First-principles data

formula & symmetry & case & theory & remark & result \\
\hline
IrPt$_{3}$ & Cmmm, #65 & - & r2SCAN+SOC & - & volume 15 Å^3/atom \\
LaPO$_{4}$ & P2$_{1}$/c, #14 & - & rVV10 & - & elastic tensor component C$_{33}$ 185 GPa; elastic tensor component C$_{44}$ 45.8 GPa; elastic tensor component C$_{66}$ 44.3 GPa \\
glassy Ti$_{0.43}$Nb$_{0.36}$Ta$_{0.21}$O$_{2.285}$ & - & - & r2SCAN+rVV10 & a learned potential made the glass & harmonic lattice specific heat C$_{V}$ at 500 K 0.559 J/(g K); harmonic lattice specific heat C$_{V}$ at 600 K 0.580 J/(g K) \\
As-doped HfSi$_{2}$(010)/Si(001) interface (As on Si site) & - & 0.42 x 10^14 cm^-2 & r²SCAN & the contact is strongly strained; an idealized interface; this method failed its lab check & segregation energy relative to bulk silicon -0.79 eV; interfacial segregation energy relative to bulk HfSi$_{2}$ -0.07 eV \\
MnNbO$_{4}$ & P$\bar{1}$, #2 & - & r2SCAN+U & - & maximum local magnetic moment 3.33 μB; μ$_{0M}$ 0.00 T; energy advantage of parallel spin alignment over the best alternative arrangement -17 meV per magnetic atom \\
Sc3Ni2Al & P4/mmm & - & r²SCAN & - & Sc 3d PDOS per atom integrated over occupied states 1.9; barycentre of the filled part of the Sc 3d band referenced to the Fermi energy -2.07 eV; Ni 3d PDOS per atom integrated over occupied states 8.9; barycentre of the filled part of the Ni 3d band referenced to the Fermi energy -2.10 eV; Al 3p PDOS per atom integrated over occupied states 2.5; barycentre of the filled part of the Al 3p band referenced to the Fermi energy -2.44 eV \\
Sr$_{5}$Al$_{2}$Si$_{2}$N$_{8}$ & Pbcn, #60 & - & r2SCAN shifted to the HSE06 gap & - & long-wavelength limit of the optical refractive index n$_{∞}$ 2.15; high-frequency dielectric constant 4.60; refractive index at 589 nm 2.21; birefringence in the long-wavelength limit 0.040; birefringence at a wavelength of 589 nm 0.054; ν$_{d}$ 23 \\
Cs2AlF5 & P4/mmm & - & HSE06+BSE & - & binding energy E$_{b}$ of the lowest-energy direct exciton 1.471 eV; 589 nm refractive index with excitonic contributions included 1.517 \\
SrAlSiH & P3m1, #156 & T = 600 K & r²SCAN & - & size of cubic forces relative to harmonic forces in per cent for classical thermal motion 27; percentage contribution of four-phonon processes to the scattering of heat-carrying phonons 14; wave-like tunneling share of κ$_{L}$ in percent 2 \\
LiBeAs & P4/nmm, #129 & T = 300 K & r²SCAN & - & median group velocity of heat-carrying phonons along the direction of highest thermal conductivity 2.6 km/s; median heat-carrier lifetime in the most thermally conductive direction 5.4 ps \\
Pm-3m TiRu(100) on P63mc AlN(10-10), fit 2 & - & - & r2SCAN+rVV10 with HSE06 band edges & this method failed a lab check: a barrier's change between two metals on one substrate & n-type barrier height 3.15 eV; p-type barrier height 2.49 eV \\
Ba2MnO3 & C2/c & neutral O vacancy, site 4e at 0 0.39 0.25, O-rich & r2SCAN+U & - & Δμ$_{tot}$ 0.0 μB \\
MnAlCm$_{3}$S$_{7}$ & P6$_{3}$, #173 & - & r²SCAN & - & energy above the hull (EAH) 0.0 meV atom⁻¹; cohesion energy 5.12 eV/atom; ρ 6.71 g/cm³; total magnetic moment 0.00 μB per formula unit; DFT+SOC formation energy -1.868 eV/atom \\
Cs$_{2}$LiTbCl$_{6}$ & Fm$\bar{3}$m, #225 & - & r2SCAN+rVV10 & - & compression modulus 26 GPa \\
ScMg2Zn9 & R-3m & - & r²SCAN & - & scandium electric field gradient (V$_{zz}$) 1.05 ×10²¹ V/m²; η$_{Q}$(Sc) 0.00; magnitude of e²qQ/h at the Sc site 5.57 MHz; highest zero-field quadrupole resonance frequency of the Sc nuclei 1.19 MHz; magnesium electric field gradient (V$_{zz}$) 0.04 ×10²¹ V/m² \\
Sc$_{3}$HfZr$_{2}$ & Pmmn, #59 & - & r²SCAN & - & D(E$_{F}$) 1.24 per eV per atom \\